Compound & Space group & Method & Remark & Total magnetic moment [μB per formula unit] \\
\hline
Ga36TeSe35 & P3m1 & HSE06+D3 & - & 0.00 \\
LiMn2Al & Fm-3m & r2SCAN meta-GGA & - & 0.00 \\
Sc$_{3}$SbS$_{6}$ & C2/m & r2SCAN meta-GGA & - & 0.00 \\
LiV2F6 & P42/mnm & r2SCAN+U+rVV10 & - & 5.00 \\
Pt$_{2}$NiAg & R$\bar{3}$m & DFT (PBEsol) & other calculations of this phase find no net moment & 1.07 \\
EuMgGe & Pnma & r2SCAN meta-GGA & - & 7.00 \\
Ti$_{4}$Ta$_{4}$C$_{5}$N$_{3}$ & R$\bar{3}$m & r2SCAN meta-GGA & - & 0.00 \\
Rb2MnFeBr6 & C2/m & r2SCAN+U+rVV10 & - & 1.0 \\
CaMg$_{4}$Bi$_{2}$Te$_{2}$ & P$\bar{3}$m1 & r2SCAN+rVV10 & - & 0.00 \\
TaNiPt$_{2}$ & P2$_{1}$ & r2SCAN meta-GGA & - & 0.00 \\
SrAlSnTaO$_{6}$ & R3m & r2SCAN+rVV10 & - & 0.00 \\
K$_{2}$Fe$_{2}$O(BO$_{3}$)$_{2}$ & P321 & r2SCAN+U+rVV10 & - & 0.00 \\